First-principles data

manganese(III) oxide (Mn2O3) (space group Pbca, No. 61) by revPBE → cell volume V 868.8 Å³, number of atoms in the cell 80, volume per atom 10.86 Å³
cotunnite-type SnCl2 (space group Pnma) by LDA → cell volume V (Z = 4) 283.6 Å³
Y3ScGa4O12 (space group Pm) by MACE-MPA-0 (machine-learned potential) → conventional cell volume 222.7 Å³, number of formula units Z 1, volume per atom 11.14 Å³
Hf3PtSi4 (space group Pm) by PET-OMat-S (machine-learned potential) → unit cell volume (Z = 1) 135.8 Å³, volume per atom 16.98 Å³
SmRh2 (space group P6/mmm) by PBE → conventional cell volume (Z = 1) 62.19 Å³
HfPtSe2Te2 (space group Pm) by BEEF-vdW → cell volume (6 atoms) 168.7 Å³
Mo1 Ni1 (space group Pm-3m, No. 221) by PBEsol → unit cell volume 25.89 Å³, number of atoms in the cell 2
orthorhombic dicobalt silicide by r2SCAN → cell volume V (Z = 4) 125.3 Å³
D022 NbPd3 by LAK → unit cell volume (Z = 2) 131.0 Å³, volume per atom 16.38 Å³
Mg1 S3 Zn2 (space group I-4m2, No. 119) by PBE → cell volume 255.8 Å³, number of atoms in the cell 12, volume per atom 21.32 Å³
Hf2 K1 O6 Sc1 (space group C2/m, No. 12) by MACE-MPA-0 (machine-learned potential) → cell volume V (20 atoms) 323.0 Å³
H3 Tc1 Ti1 (space group P4/nmm, No. 129) by r2SCAN → cell volume V 76.60 Å³, number of formula units Z 2
rock-salt rubidium fluoride (space group Fm-3m, No. 225) by PET-MAD-S 1.6+D3(BJ) (machine-learned potential) → volume of the conventional unit cell (Z = 4) 174.9 Å³
Mg2 O8 Pt3 (space group P63mc, No. 186) by HSE06 → unit cell volume (26 atoms) 294.1 Å³
Ge3 La1 Os1 (space group I4mm, No. 107) by r2SCAN → conventional cell volume (10 atoms) 201.8 Å³
Ca1 O5 Sc2 Sr1 (space group Cmcm, No. 63) by r2SCAN → cell volume V 466.2 Å³, number of atoms in the cell 36
Ga1 N4 Sc2 Y1 (space group P4/mmm, No. 123) by r2SCAN → unit cell volume 95.92 Å³, number of formula units Z 1
MgBeC (space group F-43m) by SG4 → unit cell volume 118.4 Å³, number of formula units Z 4
θ-Al2Cu by PBEsol → volume of the conventional unit cell 173.7 Å³, number of formula units Z 4
Ca4 Ga3 Ge1 (space group Pmm2, No. 25) by r2SCAN → unit cell volume (Z = 1) 207.1 Å³, volume per atom 25.89 Å³
As1 Bi1 Mg2 Rb2 (space group Imma, No. 74) by PBEsol → unit-cell volume 766.3 Å³, number of formula units Z 4
strontium pyroborate (Sr2B2O5) (space group P-1, No. 2) by r2SCAN → unit cell volume (Z = 2) 252.4 Å³
Y2Co15Al2 (space group R-3m) by r2SCAN → unit cell volume (hexagonal axes) 733.0 Å³, number of formula units Z 3, volume per atom 12.86 Å³
Bi1 O7 Sb1 Y2 (space group Imma, No. 74) by PBE → unit cell volume 622.3 Å³, number of atoms in the cell 44, volume per atom 14.14 Å³
Ca1 S1 Te1 Zn1 (space group R3m, No. 160) by r2SCAN+rVV10 → unit cell volume (hexagonal axes) 357.7 Å³, number of formula units Z 3, volume per atom 29.81 Å³
KCu3Te3 (space group Immm) by r2SCAN+rVV10 → unit cell volume (Z = 4) 731.1 Å³
Au1 C1 Sc2 (space group P63/mmc, No. 194) by r2SCAN → unit cell volume (Z = 2) 134.1 Å³
Ta3O6N (space group Cc) by r2SCAN → cell volume (Z = 4) 475.6 Å³
Fe2O(BO3) (space group P21/c) by r2SCAN+U+rVV10 → unit cell volume 276.4 Å³, number of formula units Z 4
C4H10N2O2 (space group Pnma, No. 62) by rVV10 → unit cell volume (Z = 4) 676.5 Å³
Br2 Cs1 F1 Sn1 (space group P21/m, No. 11) by LDA → volume of the conventional unit cell (Z = 2) 283.8 Å³
Ru1 Ta2 W4 (space group R-3m, No. 166) by r2SCAN → volume of the conventional unit cell (hexagonal axes) 338.5 Å³, number of atoms in the cell 21, volume per atom 16.12 Å³